Calculated properties

Within r²SCAN+rVV10, Rh2Ga3As4 in P-4m2 is found to have a unit-cell volume of 184.6 Å³, a number of atoms in the cell of 9 and a volume per atom of 20.51 Å³.

In12SbSn3 in P4/mmm, No. 123 was studied in DFT (r2SCAN), where its unit-cell volume equals 430.6 Å³ and its number of formula units Z equals 1.

Al2Co2Si in P-3m1, No. 164 was studied in DFT (r2SCAN), where its unit-cell volume equals 63.35 Å³, its number of atoms in the cell equals 5 and its volume per atom equals 12.67 Å³.

Within DFT (PBEsol), Al5NbTi6 in Cmmm, No. 65 is found to have a unit-cell volume of 383.8 Å³ and a number of formula units Z of 2.

Fe3NiPt4 in I4/mmm, No. 139 was studied in EAM (force field), where its unit-cell volume (Z = 2) equals 204.5 Å³.

Within DFT (PBEsol), AlCu6 in R-3, No. 148 is found to have a unit-cell volume (hexagonal axes, 21 atoms) of 247.0 Å³.

O6Pt2Zr in P-31m, No. 162 was studied in DFT (r2SCAN), where its unit-cell volume equals 104.1 Å³ and its number of atoms in the cell equals 9.

BaRh2Sb2 in I4/mmm, No. 139 was studied in DFT-LDA, where its unit-cell volume equals 236.3 Å³, its number of formula units Z equals 2 and its volume per atom equals 23.63 Å³.

Within SevenNet-0 (machine-learned potential), Co5Cu2O2Pd in I4/mmm, No. 139 (remark: doubtful: it relaxed to a cell whose proportions differ from the given one's by over 8%) is found to have a unit-cell volume (20 atoms) of 198.9 Å³.

P (elemental phosphorus) in P-3m1, No. 164 was studied in r²SCAN+D3(BJ), where its unit-cell volume (2 atoms) equals 42.35 Å³.

Within DFT (r2SCAN), GaHf2N in P63/mmc, No. 194 is found to have a unit-cell volume of 122.8 Å³, a number of atoms in the cell of 8 and a volume per atom of 15.35 Å³.

Cu2InPt in I-4m2, No. 119 was studied in SevenNet-0 (machine-learned potential), where its unit-cell volume equals 120.2 Å³, its number of formula units Z equals 2 and its volume per atom equals 15.03 Å³.